* BiI₄LaO₄Pr₂ (P4mm, No. 99), U: 5, valence: 3, element: Pr: r2SCAN+U, with Pr³⁺ and U = 5 eV r2SCAN+U energy of the highest occupied 4f state -2.7 eV, energy position of the first unoccupied 4f state from r²SCAN+U 3.1 eV